Computed values

According to r2SCAN meta-GGA, trigonal Cr2S3 has a highest mode slope of 5.6 cm-1/GPa, a highest mode Gruneisen parameter of 1.07, a least Gruneisen parameter of modes from 50 cm-1 of 0.0 and a bulk modulus of 74 GPa.
According to r2SCAN meta-GGA, orthorhombic Fe2CoPd3 (Cmmm) has an elastic constant (C44) of 73.9 GPa, an elastic constant (C55) of 95.8 GPa and an elastic constant (C66) of 128 GPa.
According to r2SCAN meta-GGA, monoclinic LuAsS2 (Cm) has a mean electron effective mass of 0.38 m_e.
According to r²SCAN+rVV10, trigonal Fr4Ag6S5 (P31m) has a volume of 33.7 Å³/atom.
According to r2SCAN meta-GGA, Tl4HgPu3O12 (Im-3m) has a site moments (Hg) of -0.04 μB and a site moments (Pu) of 1.99 μB.
According to r²SCAN+U, monoclinic ScV2O6 (Cm) has an isochoric specific heat at 298 K of 0.672 J/(g K).
At the DFT (PBEsol) level, Sc2Hf4AsP (Amm2) (1 + 1 superlattice) shows a volume of 19.4 Å³/atom.
According to r²SCAN+U, CoSc2TiO6 (R3) has a volume of 11.0 Å³/atom.
According to PBEsol+DMFT at 600 K with a fixed double counting, paramagnetic, orthorhombic Ni6Pd8In (Fmmm) (double counting: fixed, kelvin: 600) has a paramagnet's gap by DMFT of 0.0 eV, a paramagnet's largest lasting local moment along one axis by DMFT of 0.60 μB and a largest instantaneous local moment along one axis by DMFT of 1.06 μB.
At the r2SCAN meta-GGA level, hexagonal Zr3Ta2Ga3 (P6_3/mcm) shows a states at Fermi level with spin-orbit coupling of 0.38 per eV per atom.
According to r2SCAN meta-GGA, rhombohedral ScMg2Co9 (R-3m) has a log moment slope with log volume of 0.59 and a hydrostatic bulk modulus of 140 GPa.
According to r2SCAN meta-GGA, Pd3GeAs (Pmc21) has a field gradient Vzz (Ge) of 11.2 ×10²¹ V/m², a field gradient's asymmetry (Ge) of 0.39, a quadrupole coupling size (Ge) of 53.2 MHz, a highest NQR line (Ge) of 8.76 MHz, a field gradient Vzz (As) of -9.02 ×10²¹ V/m² and a field gradient's asymmetry (As) of 0.25.
According to r2SCAN meta-GGA, Sr2ClF3 (P-3m1) has an electron mass (in the ab plane) of 0.48 m_e and an electron mass (along c) of 0.57 m_e.
At the PET-MAD-S 1.6 (machine-learned potential) level, triclinic ordered Hf3.5Ti0.5Ru (P1) shows a shear modulus (Hill average) of 54.37 GPa, a Young's modulus (Hill average) of 140.5 GPa, a highest zone-centre vibration of the computed cell of 214.7 cm⁻¹, an energy of mixing from Ti4Ru and Hf4Ru in the I4/m structure of 9.878 meV/atom, a Poisson's ratio (Hill average) of 0.292 and a longitudinal speed of sound in a polycrystal of 3.813 km/s.
According to HSE06 hybrid DFT, monoclinic Ag2ZnSnSe2Te2 (C2) has a calculated smallest direct gap of 0.541 eV.
At the r2SCAN meta-GGA level, orthorhombic Mn2Fe3Al3 (Immm) shows a rms displacement along one axis at 298 K (Mn) of 0.074 Å, a rms displacement along one axis at 298 K (Fe) of 0.073 Å and a rms displacement along one axis at 298 K (Al) of 0.075 Å.
According to r2SCAN meta-GGA, Ni9Al2Sn (P4/mmm) has a plasma frequency of 3.17 eV, a rms Fermi velocity of 2.73 ×10⁵ m/s, a resistivity times mean free path of 17.0 ×10⁻¹⁶ Ω m², a lowest plasma frequency of 2.84 eV, a highest plasma frequency of 3.32 eV and a resistivity times mean free path along best axis of 15.8 ×10⁻¹⁶ Ω m².
According to r²SCAN+rVV10, orthorhombic HfS3 (Cmcm) has an electron mass (along c) of 0.29 m_e, an electron mass (along a) of 1.1 m_e and an electron mass (along b) of 5.1 m_e.
At the G0W0 from r²SCAN level, Bi3(TeO6)(BO3) (P63) (on the r2SCAN structure) shows a calculated least direct gap of 4.65 eV.
According to r2SCAN meta-GGA, Ti2PtN (Cmcm) has a unscreened plasma energy of free electrons of 3.67 eV, a least unscreened plasma energy over polarisations of 2.52 eV, a lowest plasmon of 12.94 eV, a sunlight absorbed by an opaque piece of 42 %, a daylight through a 10 nm film of 18 % and a width of hyperbolic range of 0.00 eV.
At the r2SCAN meta-GGA level, Na6WN4 (P63mc) shows a mean Bader charge (Na) of 0.82 e, a mean Bader charge (W) of 2.21 e and a mean Bader charge (N) of -1.78 e.
At the HSE06 hybrid DFT level, a complex of a Mg-for-Zn substitution and a N-for-O substitution (MgZn–NO) in monoclinic InGaZnO4 (P2/m) (ordered alloy) (remark: Mg_Zn–N_O(+4) has rearranged away from the named sites; Mg_Zn–N_O(+4) may not be converged) shows a net spin moment (charge +4) of 1 μB.
At the r2SCAN meta-GGA level, cubic Ba2ScRhO6 (Fm-3m) shows an absorption of a small sphere in water (400 to 700 nm) of 9.8 μm²/μm³ and an absorption of a small sphere in water (700 to 1350 nm) of 4.9 μm²/μm³.
According to r²SCAN+rVV10, orthorhombic RbGaSnTe3 (Cmcm) has a plasma frequency of 1.22 eV, a rms Fermi velocity of 5.95 ×10⁵ m/s, a resistivity times mean free path of 213 ×10⁻¹⁶ Ω m², a lowest plasma frequency of 0.39 eV, a highest plasma frequency of 1.90 eV and a resistivity times mean free path along best axis of 94.1 ×10⁻¹⁶ Ω m².